Simulation summary

r²SCANh run on Sc2Co in I4/mcm, No. 140 finished: unit cell volume (12 atoms) = 232.3 Å³, volume per atom = 19.36 Å³
r2SCAN run on Ba2Zn2As2O in I4/mmm, No. 139 finished: unit cell volume = 327.2 Å³, number of formula units Z = 2
r2SCAN run on Ge2SiC in Pmm2, No. 25 (remark: doubtful: the k-mesh, or the interpolation on it, may be too coarse) finished: unit cell volume = 63.72 Å³, number of atoms in the cell = 4
revPBE run on filled skutterudite CeRu4P12 finished: unit cell volume = 534.5 Å³, number of atoms in the cell = 34, volume per atom = 15.72 Å³
r2SCAN run on ordered In0.5Ga0.25Al0.25Sb in R3m, No. 160 finished: unit cell volume (hexagonal axes, 24 atoms) = 772.3 Å³
r²SCAN+rVV10 run on Ga4S3Te3 in C2/m, No. 12 finished: unit cell volume = 480.5 Å³, number of formula units Z = 2, volume per atom = 24.02 Å³
LDA run on TaVAl2 in P4/mmm, No. 123 finished: unit cell volume (Z = 1) = 59.00 Å³
PET-OMat-S (machine-learned potential) run on NbWCoAl6 in P2, No. 3 finished: unit cell volume (9 atoms) = 136.8 Å³
HSE06 run on 15R-ZnS in R3m finished: unit cell volume (hexagonal axes) = 599.4 Å³, number of formula units Z = 15
AM05 run on TlLi2CuO2 in I4mm finished: unit cell volume (Z = 2) = 151.7 Å³
GFN1-xTB (tight binding) run on ordered W0.5Mo0.5S2 in R3m, No. 160 (remark: doubtful: it relaxed to a cell whose proportions differ from the given one's by over 8%) finished: unit cell volume (hexagonal axes, 18 atoms) = 308.7 Å³
LDA run on SiGe in Imm2, No. 44 finished: unit cell volume = 412.1 Å³, number of formula units Z = 10
rev-vdW-DF2 run on SrTiBr6 in R-3m, No. 166 finished: unit cell volume (hexagonal axes) = 894.1 Å³, number of atoms in the cell = 24
rVV10 run on Kr in Im-3m, No. 229 finished: unit cell volume = 85.33 Å³, number of atoms in the cell = 2
r2SCAN run on LuH3 in Fm-3m finished: unit cell volume (16 atoms) = 123.8 Å³
optB86b-vdW run on MgCd2Te3 in Cmc2_1, No. 36 finished: unit cell volume = 832.4 Å³, number of formula units Z = 4, volume per atom = 34.68 Å³